First-principles data

PET-OMat-S (machine-learned potential) gives In in R-3m (remark: doubtful) a volume of the unit cell (hexagonal axes, 3 atoms) of 82.59 Å³.
OFR2 predicts that the Pd-Zn compound PdZn3 in Pm-3m has a unit cell volume (Z = 1) of 54.69 Å³ and a volume per atom of 13.67 Å³.
DFT-PBE gives Ta5RuB4 in P4/m a conventional cell volume (10 atoms) of 123.0 Å³.
DFT-r2SCAN predicts that AlScGe3O9 in P-1 has a volume of the conventional unit cell of 275.2 Å³ and a number of formula units Z of 2.
r2SCAN+SOC predicts that the Li-Mo-Os-Ga compound LiMoOsGa in F-43m has a cell volume V of 219.7 Å³ and a number of formula units Z of 4.
DFT-r2SCAN predicts that Na2SiH6 in P42/mnm has a unit cell volume of 197.1 Å³, a number of atoms in the cell of 18 and a volume per atom of 10.95 Å³.
SevenNet-l3i5 (machine-learned potential) predicts that C3Si in R3m has a unit cell volume (hexagonal axes) of 95.68 Å³, a number of formula units Z of 3 and a volume per atom of 7.973 Å³.
PET-OMAD-S (machine-learned potential) predicts that the tungsten aluminum oxide WAlO4 in P2_1/c has a unit cell volume (12 atoms) of 121.8 Å³.
DFT-HSE06 predicts that the Hf-Ti-Ir compound Hf2Ti3Ir in R-3m has a unit cell volume (hexagonal axes, Z = 3) of 324.6 Å³ and a volume per atom of 18.03 Å³.
DFT-HSE06 predicts that ordered ZnSe0.875S0.125 in P-42m has a volume of the conventional unit cell (16 atoms) of 363.8 Å³.
DFT-r2SCAN predicts that Ge3N4 in Cmcm has a volume of the unit cell (Z = 4) of 259.3 Å³ and a volume per atom of 9.260 Å³.
r2SCAN+rVV10 gives LiSnSe2 in P-3m1 a volume of the conventional unit cell (Z = 1) of 88.48 Å³.
DFT-PBEsol gives Cd2Hg2SeTe3 in P3m1 a cell volume of 262.6 Å³ and a number of formula units Z of 1.
DFT-r2SCAN gives AgKPO4 in Pccm a cell volume V of 243.6 Å³ and a number of atoms in the cell of 14.
DFT-r2SCAN gives Th2Pb in Pnma a unit cell volume (Z = 4) of 374.3 Å³ and a volume per atom of 31.19 Å³.
DFT-r2SCAN predicts that Mg4CdSeTe4 in R-3m has a unit cell volume (hexagonal axes, 30 atoms) of 766.4 Å³.
DFT-PBE predicts that Ba3NiC4N2 in P2_1/m has a unit-cell volume (Z = 2) of 432.8 Å³.
DFT-r2SCAN gives the Mn-Pd-Al compound MnPd3Al in Cmcm a cell volume (20 atoms) of 291.8 Å³ and a volume per atom of 14.59 Å³.
DFT-r2SCAN gives ordered Ag3Ga0.5Al0.5 in P4/mmm a volume of the unit cell of 134.3 Å³ and a number of atoms in the cell of 8.
DFT-PBEsol predicts that hexagonal close-packed Al has a conventional cell volume (2 atoms) of 32.74 Å³ and a volume per atom of 16.37 Å³.
AM05 gives KInTe2O6 in Pnma a unit cell volume of 670.0 Å³, a number of atoms in the cell of 40 and a volume per atom of 16.75 Å³.
HSEsol predicts that Sn16Cd8Mg8P31N in P1 has a unit cell volume of 1548 Å³ and a number of formula units Z of 1.
rev-vdW-DF2 predicts that GaInSSe in R3m has a volume of the conventional unit cell (hexagonal axes) of 306.3 Å³ and a number of formula units Z of 3.
r2SCANh predicts that the barium hafnium sulfide Ba2HfS4 in I4/mmm has a cell volume V of 386.1 Å³ and a number of formula units Z of 2.